{"formula": "BaMgAg2Zn", "sg": "Imm2", "xc": "r2SCAN", "unit cell volume [Å³]": 246.5, "number of atoms in the cell": 10, "volume per atom [Å³]": 24.65}
{"formula": "Al8C32PN15H32Br24", "sg": "P1", "xc": "r2SCAN+D4", "unit cell volume (Z = 1) [Å³]": 1754}
{"formula": "LaAlO3 (lanthanum aluminate)", "sg": "Imma", "xc": "r2SCAN", "unit cell volume [Å³]": 217.6, "number of atoms in the cell": 20}
{"formula": "Li3Zn", "sg": "P-6m2", "xc": "rSCAN", "unit cell volume [Å³]": 68.19, "number of atoms in the cell": 4}
{"formula": "HgZr4", "sg": "C2/m", "xc": "PET-OMat-S (machine-learned potential)", "unit cell volume (Z = 2) [Å³]": 228.0}
{"formula": "Mo3Ni2Al4", "sg": "C222", "xc": "EAM (force field)", "unit cell volume [Å³]": 289.6, "number of formula units Z": 2}
{"formula": "phase II cesium nitrate", "xc": "HSE06", "unit cell volume (45 atoms) [Å³]": 833.4, "volume per atom [Å³]": 18.52}
{"formula": "Pt7W", "sg": "Fm-3m", "xc": "PBEsol", "unit cell volume [Å³]": 481.8, "number of atoms in the cell": 32, "volume per atom [Å³]": 15.06}
{"formula": "AuBa2Ge3", "sg": "P-6m2", "xc": "r2SCAN", "unit cell volume (Z = 1) [Å³]": 170.3}
{"formula": "Rb3Tl2Gd3O8", "sg": "R3m", "xc": "PBE", "unit cell volume (hexagonal axes, Z = 3) [Å³]": 879.4}
{"formula": "Ag3SbSe3", "sg": "R3c", "xc": "PET-OMAD-S (machine-learned potential)", "remark": "doubtful: it relaxed to a cell whose proportions differ from the given one's by over 8%", "unit cell volume (hexagonal axes) [Å³]": 977.7, "number of formula units Z": 6}
{"formula": "ScCr4C4", "sg": "I4/m", "xc": "PBEsol", "unit cell volume (Z = 2) [Å³]": 178.7}